cubic perovskite CsMgF3; DFT-LDA; volume of the conventional unit cell (5 atoms): 69.17 Å³
D024 HfPd3; r2SCAN meta-GGA; volume of the conventional unit cell: 252.5 Å³; number of formula units Z: 4
β-HfNBr (R-3m); HSE06 hybrid DFT; volume of the conventional unit cell (hexagonal axes): 365.0 Å³; number of formula units Z: 6
orthorhombic PdSi; SOGGA; volume of the conventional unit cell: 114.9 Å³; number of atoms in the cell: 8
Mn2TiWO6 (P1); HSE06 hybrid DFT; volume of the conventional unit cell: 111.8 Å³; number of atoms in the cell: 10; volume per atom: 11.18 Å³
C7H7IN2O (C2/c); r²SCAN+rVV10; volume of the conventional unit cell: 1551 Å³; number of formula units Z: 8
In4Pb (C2/m); DFT (PBEsol); volume of the conventional unit cell: 265.9 Å³; number of formula units Z: 2
spinel ZnCr2Se4; r2SCAN meta-GGA; volume of the conventional unit cell: 1170 Å³; number of formula units Z: 8
SiC (P-6m2); r²SCAN+rVV10; volume of the conventional unit cell (Z = 2): 56.04 Å³
SrCuIn (C2/m); DFT (PBEsol); volume of the conventional unit cell (12 atoms): 293.0 Å³; volume per atom: 24.42 Å³
GdLa2Cd2As6 (C2/m); PBE+U; volume of the conventional unit cell (44 atoms): 1078 Å³
CoSi (Fm-3m); GFN1-xTB (tight binding); volume of the conventional unit cell: 104.4 Å³; number of formula units Z: 4